First-principles data

Mg₅Hg₃S₈ (magnesium mercury sulfide) (space group P3m1) | PET-OMat-S (machine-learned potential) | unit cell volume 392.2 Å³ | number of formula units Z 1 | volume per atom 24.51 Å³
CaBiO2Cl (space group P21/m) | r2SCAN meta-GGA | unit cell volume 198.1 Å³ | number of formula units Z 2 | volume per atom 19.81 Å³
SrAuSb (strontium gold antimonide) (space group P6₃/mmc) | r²SCAN+rVV10 | unit cell volume (6 atoms) 166.1 Å³
Au₆LiAg intermetallic (space group Cmmm) | r²SCAN+SOC | unit cell volume 269.2 Å³ | number of formula units Z 2 | volume per atom 16.82 Å³
C₁₅H₉NO₃ (space group P2₁) | r²SCAN+rVV10 | unit cell volume 563.9 Å³ | number of atoms in the cell 56 | volume per atom 10.07 Å³
D022 VPd₃ | DFT (PBEsol) (remark: not the ground state) | unit cell volume (8 atoms) 112.3 Å³
Ru2CuAl (space group Pmmm) | PET-OMAD-S (machine-learned potential) | unit cell volume (Z = 1) 51.27 Å³
In3GaO6 (space group R3) | DFT (PBE) | unit cell volume (hexagonal axes) 371.2 Å³ | number of formula units Z 3
TiAuAl2 (space group P4/mmm) | MS-PBEl | unit cell volume (4 atoms) 63.17 Å³ | volume per atom 15.79 Å³
CuSCN (space group Pbca) | OFR2 | unit cell volume (32 atoms) 507.5 Å³ | volume per atom 15.86 Å³
BaAu₂PbO₄ (barium gold lead oxide) (space group C2/m) | DFT (PBE) | unit cell volume (Z = 2) 323.6 Å³
Ba₃Cr₂O₈ (barium chromium oxide) (space group R-3m) | r²SCAN+rVV10 | unit cell volume (hexagonal axes) 601.4 Å³ | number of atoms in the cell 39